Q: What does r²SCAN give for ordered Mg0.25Cd0.75Se0.25Te0.75 [Pmm2, no. 25]?
A: The mean electron mass is 0.12 m_e.

Task: estimate the r2SCAN+U+rVV10 result for Hg3MnBr8 [R-3m, no. 166].
Answer: field gradient Vzz (Mn) 0.094 ×10²¹ V/m², field gradient's asymmetry (Mn) 0.02, quadrupole coupling size (Mn) 0.753 MHz and highest NQR line (Mn) 0.226 MHz

Task: estimate the LDA result for TiMo7 [P4/mmm, no. 123] (-2% biaxial strain in the (001) plane).
Answer: density of states within about 0.2 eV of the Fermi level 0.502 states/eV per atom

Q: What does r2SCAN+rVV10 give for the ScSbS3 (001) surface [Pnma, no. 62]?
A: The surface ionization energy is 6.06 eV.

Q: What does r²SCAN give for ordered BaGe0.5Si0.5P2 [Fddd, no. 70]?
A: The density is 4.00 g/cm³ and the cohesive energy is 3.99 eV/atom.

Task: estimate the r²SCAN result for CuVO2 [R-3m, no. 166].
Answer: volume 10.9 Å³/atom

Q: What does r²SCAN give for Tb2Ni2Al [Immm, no. 71]?
A: The plasma energy (a) is 4.8 eV, the plasma energy (b) is 2.9 eV and the plasma energy (c) is 3.9 eV.

Q: What does GGA-PBEsol give for NbRuCo2 [P4/mmm]?
A: The lowest optical phonon at the zone centre (negative if imaginary) is 163.0 cm⁻¹.

Q: What does r²SCAN give for CrPd6Ga [P4/mmm]?
A: The log moment slope with log volume is 0.80 and the hydrostatic bulk modulus is 172 GPa.

Q: What does r2SCAN+rVV10 give for K3Tl4I8 [C2/m, no. 12]?
A: The mean Bader basin volume (K) is 22.7 Å³, the mean Bader basin volume (Tl) is 32.4 Å³ and the mean Bader basin volume (I) is 54.9 Å³.

Task: estimate the LDA result for Y3RuZn2 [P4/mmm].
Answer: calculated band gap 0.00 eV

Q: What does r²SCAN give for a substitutionally disordered alloy of Ru0.75Co0.25 [P6_3/mmc, no. 194]?
A: The mean nearest neighbour distances (Ru–Ru) is 2.64 Å, the mean nearest neighbour distances (Ru–Co) is 2.63 Å and the mean nearest neighbour distances (Co–Co) is 2.58 Å.

Task: estimate the RPA, on RPBE's structures result for the Ir3InGa2 (11-20) surface [P-3m1, no. 164] (sites: 2).
Answer: adsorption energy of CO in the RPA -1.75 eV

Task: estimate the r²SCAN result for ordered Mg0.5Zn1.5Au [Immm, no. 71].
Answer: absorption of a small sphere in water (400 to 700 nm) 13 μm²/μm³ and absorption of a small sphere in water (700 to 1350 nm) 2.9 μm²/μm³

Q: What does TM give for Pb6S5 [C2/m, no. 12]?
A: The density of states within about 0.4 eV of the Fermi level is 0.200 states/eV per atom.

Q: What does r2SCAN+rVV10 give for Y3Te2Se [C2/m, no. 12]?
A: The bulk modulus is 71 GPa.

Q: What does r2SCAN+rVV10 give for GeTaSe4 [Cmc2_1, no. 36]?
A: The density is 6.88 g/cm³, the energy above competing phases is 77 meV/atom and the cohesive energy is 4.41 eV/atom.

Q: What does HSE06 give for Zr3WN6 [Iba2, no. 45]?
A: The calculated least direct gap is 2.32 eV.

Q: What does HSE06 give for Sr5Cr3O12F [P2_1, no. 4]?
A: The sizes of the largest moments within atomic spheres (Cr) is 0.78 μB.

Task: estimate the r2SCAN with HSE06 band edges result for a substitutional Au impurity at the Ta site in B-Ta2O5.
Answer: transition level above valence band (-2/-3) 3.18 eV, transition level below conduction band (-2/-3) 1.51 eV, transition level above valence band (-3/-4) 3.29 eV and transition level below conduction band (-3/-4) 1.40 eV

Q: What does r²SCAN give for NbIr2Cu [I4/mmm, no. 139]?
A: The interband ε2 (0.5 eV) is 59, the interband ε2 (0.75 eV) is 38, the interband ε2 (1 eV) is 38, the interband ε2 (1.25 eV) is 36, the interband ε2 (1.5 eV) is 29 and the interband ε2 (2 eV) is 19.

Task: estimate the r2SCAN+rVV10 with HSE06 band edges result for the GaSe monolayer/VSe2 interface (remark: this method failed a lab check: a barrier's change between two contacts, against spectra).
Answer: electron barrier 1.74 eV and hole barrier 1.25 eV

Q: What does revM11 give for BS [P-3m1]?
A: The onset of strong absorption (10 per μm) is 9.352 eV, the reflectance at 589 nm is 11.39 %, the refractive index at 589 nm is 2.019, the extinction coefficient at 589 nm is 0.000, the refractive index at 193 nm is 2.214 and the extinction coefficient at 193 nm is 0.000.

Q: What does r²SCAN give for Ba(BrO3)2·H2O [C2/c, no. 15]?
A: The gap slope with pressure is -40.3 meV/GPa, the calculated gap slope with log volume is 1.37 eV, the calculated least direct gap slope with log volume is 1.36 eV and the hydrostatic bulk modulus is 34.0 GPa.

Q: What does r2SCAN+rVV10 give for In5Te3 [Cmcm]?
A: The calculated band gap with spin-orbit coupling is 0.00 eV.

Q: What does HSE06 with spin–orbit coupling give for In2GeS4 [Pnma, no. 62]?
A: The undoped conductivity over relaxation time (a, 900 K) is 0.0014 ×10¹⁸ per Ω m s, the undoped conductivity over relaxation time (b, 900 K) is 0.0026 ×10¹⁸ per Ω m s and the undoped conductivity over relaxation time (c, 900 K) is 0.00087 ×10¹⁸ per Ω m s.

Task: estimate the r2SCAN+rVV10 result for Y4SiAsTe2 [P2/m, no. 10].
Answer: energy of formation -1.57 eV/atom

Q: What does PET-OMat-S (machine-learned potential) give for ordered GaP0.5As0.5 [Cm, no. 8] (+3% biaxial strain in the (010) plane)?
A: The volume is 23.3 Å³/atom.

Task: estimate the HISS result for Rb2TlTb3S6 [C2/m, no. 12] (at 0.5 GPa) (remark: doubtful: the k-points may have missed a band edge, or a crossing of bands).
Answer: calculated band gap 3.29 eV

Q: What does r2SCAN+rVV10 give for ordered Rb0.5K0.5Br [R-3m, no. 166]?
A: The nearest neighbours (K–Br) is 3.29 Å and the nearest neighbours (Rb–Br) is 3.41 Å.

Q: What does r2SCAN+U give for Cs3UI2Cl6 [C2/m, no. 12]?
A: The volume is 43.9 Å³/atom.

Q: What does r²SCAN give for MnNiCuIn [F-43m, no. 216]?
A: The permittivity at 633 nm (ε1) is -4.7 and the permittivity at 633 nm (ε2) is 9.9.